According to r²SCAN, Be2Ta4C5 (P-3m1) has an energy of formation of -0.56 eV per atom.

At the r²SCAN level, Mg5AuZn2 (I4/mcm) shows an absorption of a small sphere in water (400 to 700 nm) of 8.3 μm²/μm³ and an absorption of a small sphere in water (700 to 1350 nm) of 1.4 μm²/μm³.

According to r2SCAN+rVV10 shifted to the HSE06 gap, Cu2Bi5Rb3S10 (Pnnm) has a computed onset above band gap of 0.03 eV, an onset of direct absorption at 10 per μm of 3.02 eV, a direct absorption at 589 nm of 0.70 per μm and an efficiency of an ideal solar cell 0.5 μm thick by direct absorption of 21.7 %.

At the HSE06+D3(BJ) level, Li2TiBr6 (P-31m) shows a computed band gap of 2.57 eV.

At the r²SCAN level, Ga2CoSe4 (I-4) (at a temperature of 600 K) shows a lattice thermal conductivity of 4.6 W/(m K), an isotopically pure lattice thermal conductivity of 4.6 W/(m K), a lattice thermal conductivity in 100 nm grains of 2.9 W/(m K), a lattice thermal diffusivity of 2.7 mm²/s, an isochoric heat capacity of 1.71 MJ/(m³ K) and a heat capacity weighted anharmonic linewidth percent of frequency of 1.5.

At the r2SCAN + spin-orbit coupling level, PaInCd2O6 (R3) shows a r2SCAN gap with the coupling of 2.46 eV.

According to r2SCAN+rVV10 with HSE06 band edges, P63/mmc YCuO2 (11-20) with a Pbam PbZrO3 (001) overlayer has a valence offset (film less substrate) of -0.82 eV and a conduction offset (film less substrate) of -1.22 eV.

According to r²SCAN, double perovskite InBa2SbO6 has a bulk modulus of 149 GPa.